Task: estimate the r²SCAN+rVV10 result for a cubic Ca₃SnO(110)/cubic CdF₂(110) stack.
Answer: ideal work of separation 2.06 J/m2 and shortest distance across the interface 2.18 Å

Task: estimate the r²SCAN+rVV10 result for an orthorhombic PtGe₂(101)/cubic AlSb(110) stack (remark: this method failed a lab check: work of separation).
Answer: ideal work of separation 1.44 J/m2

Q: What does r²SCAN+rVV10 give for P6/mmm TaB2(10-12) on R-3m CuRhO2(01-12) (remark: this method failed a lab check: work of separation)?
A: The ideal work of separation is 3.49 J/m2.

Task: estimate the r²SCAN+rVV10 result for P-3m1 PdTe2(0001) on Pbcm PbO(100) (remark: this method failed a lab check: work of separation).
Answer: ideal work of separation 0.38 J/m2

Q: What does r²SCAN+rVV10 give for F-43m InP(110) on P63/mmc WSe2(0001)?
A: The ideal work of separation is 0.266 J/m2, the shortest distance across the interface is 3.40 Å and the interface dipole potential is 0.104 eV.

Task: estimate the r²SCAN+rVV10 result for Fd-3m LaMg2(100) on P4/mmm FePt(001).
Answer: ideal work of separation 3.51 J/m2, shortest distance across the interface 2.62 Å and work function of the film minus that of the substrate -1.97 eV

Q: What does r²SCAN+rVV10 give for the rutile-type RuO₂(100)/Ir(001) interface?
A: The ideal work of separation is 2.87 J/m2, the W_adh (upper limit 2 × metal surface energy) is 2.87 J/m2, the equilibrium wetting angle θeq is 101 degrees and the interlayer distance at the interface is 1.47 Å.

Q: What does r²SCAN+rVV10 give for a tetragonal Ta₂Si(101)/monoclinic NbSb₂(101̄) stack?
A: The ideal work of separation is 2.30 J/m2, the shortest distance across the interface is 2.66 Å and the work function of the film minus that of the substrate is -0.839 eV.

Q: What does r²SCAN+rVV10 give for a tetragonal CoPt(001)/cubic TiC(100) stack?
A: The ideal work of separation is 3.53 J/m2, the shortest distance across the interface is 2.00 Å and the work function of the film minus that of the substrate is -0.198 eV.

Task: estimate the r²SCAN+rVV10 result for Fm-3m NdSb(100) on Pm-3m PbTiO3(100) (remark: this method failed a lab check: work of separation).
Answer: ideal work of separation 0.860 J/m2

Task: estimate the r²SCAN+rVV10 result for P-4m2 AlGaAs2(001) [zincblende (100)] on P4/nmm BiOBr(001).
Answer: ideal work of separation 0.361 J/m2 and shortest distance across the interface 3.13 Å

Task: estimate the r²SCAN+rVV10 result for a hexagonal WC(112̄0)/hexagonal Pd₂Ge(112̄1) stack.
Answer: ideal work of separation 3.50 J/m2, shortest distance across the interface 2.05 Å and work function of the film minus that of the substrate -0.301 eV

Q: What does r²SCAN+rVV10 give for Pb(001) on HfN(001) (rock salt structure)?
A: The ideal work of separation is 1.42 J/m2, the W_adh (upper limit 2 × metal surface energy) is 0.933 J/m2, the equilibrium wetting angle θeq is 0 degrees and the interlayer distance at the interface is 2.89 Å.

Task: estimate the r²SCAN+rVV10 result for a hexagonal NbSe₂(0001)/cubic ErSb(100) stack.
Answer: ideal work of separation 0.736 J/m2, shortest distance across the interface 2.93 Å and work function of the film minus that of the substrate 1.64 eV

Task: estimate the r²SCAN+rVV10 result for a tetragonal BiOBr(001)/cubic ZnTe(100) stack.
Answer: ideal work of separation 0.198 J/m2, shortest distance across the interface 3.44 Å and interface dipole potential -0.177 eV

Q: What does r²SCAN+rVV10 give for a tetragonal ThOSe(001)/hexagonal MoSe₂(0001) stack, fit 2?
A: The ideal work of separation is 0.298 J/m2, the shortest distance across the interface is 3.63 Å and the interface dipole potential is 0.0752 eV.